First-principles data

RuTaBaAs2 (space group I-4m2) was studied in r2SCAN, where its N(EF) equals 0.55 per eV per atom.
Within r2SCAN, Mn2YCP (space group Cmcm) is found to have a Vzz(Y) of 8.82 ×10²¹ V/m², a (Vxx − Vyy)/Vzz at the Y site of 0.16, a Vzz(Mn) of -4.16 ×10²¹ V/m², a (Vxx − Vyy)/Vzz at the Mn site of 0.83, a magnitude of e²qQ/h at the Mn site of 33.2 MHz and a highest zero-field quadrupole resonance frequency of the Mn nuclei of 9.04 MHz.
Within r2SCAN shifted to the HSE06 gap, ScCaRbF6 (space group Imma) is found to have a direct optical absorption onset E_onset at 1 μm⁻¹ of 8.34 eV, a calculated absorption onset energy minus bandgap of 0.24 eV, a direct optical absorption onset E_onset at 10 μm⁻¹ of 8.96 eV, a direct absorption coefficient at 589 nm of 0.00 per μm and a photovoltaic efficiency limit of a 0.5 μm film from direct optical transitions of 0.0 %.
GaInMgF6 (space group P312) (evaluated at temperature T = 300 K) was studied in r2SCAN, where its cubic force at classical thermal amplitudes (% of harmonic) equals 20, its four-phonon scattering as a percentage of all scattering of heat-carrying phonons equals 31 and its percentage contribution of tunneling to thermal conductivity equals 27.
C2H16N4O18P2U2 (space group P-1) was studied in r2SCAN+rVV10, where its incompressibility equals 29 GPa.
Within MS-PBEl, BaPBiO6 (space group P312) is found to have an average volume per atom of 15.0 Å^3/atom.
V_N–Si_N in beta-silicon nitride was studied in r2SCAN, where its pair binding energy (energy cost of separating the pair) for Si_N^{••} + V_N^{•} ⇌ (Si_N–V_N)^{•••} equals -0.18 eV, its pair binding energy (energy cost of separating the pair) for Si_N^{•} + V_N^{•} ⇌ (Si_N–V_N)^{••} equals -0.05 eV, its pair binding energy (energy cost of separating the pair) for Si_N^{•} + V_N^{×} ⇌ (Si_N–V_N)^{•} equals 1.20 eV, its pair binding energy (energy cost of separating the pair) for Si_N^{•} + V_N′ ⇌ (Si_N–V_N)^{×} equals 2.37 eV, its pair binding energy (energy cost of separating the pair) for Si_N′ + V_N′ ⇌ (Si_N–V_N)′′ equals 1.56 eV and its pair binding energy (energy cost of separating the pair) for Si_N′ + V_N′′ ⇌ (Si_N–V_N)′′′ equals 1.16 eV.
Within r2SCAN, Mg3Ag4 (space group I4/mmm) is found to have a single-crystal elastic constant C11 of 87.1 GPa, a single-crystal elastic constant C12 of 68.5 GPa, a single-crystal elastic constant C13 of 67.7 GPa, a single-crystal elastic constant C33 of 87.3 GPa, a single-crystal elastic constant C44 of 53.5 GPa and a single-crystal elastic constant C66 of 56.5 GPa.
Within r2SCAN, Nb2V5Mo5 (space group C2/m) is found to have a magnetic moment per atom of 0.09 μB per atom.
Within r2SCAN+rVV10, amorphous Si0.677C0.323:H (35 at.% H, 1.864 g/cc) (remark: a learned potential made the glass; the alloy has partly unmixed; this method failed its lab check; its conductivities tend to be low) is found to have an Allen-Feldman thermal conductivity at 600 K of 0.554 W/mK.
Within r2SCAN, yttrium carbodiimide (space group R-3c) is found to have an ε(0) of 8.3.
BiLa4SbS2 (space group P2/m) was studied in r2SCAN+rVV10, where its imaginary part of the interband dielectric function at 0.5 eV equals 19, its imaginary part of the interband dielectric function at 0.75 eV equals 13, its imaginary part of the interband dielectric function at 1 eV equals 5.7, its imaginary part of the interband dielectric function at 1.25 eV equals 3.9, its imaginary part of the interband dielectric function at 1.5 eV equals 5.1 and its imaginary part of the interband dielectric function at 2 eV equals 5.1.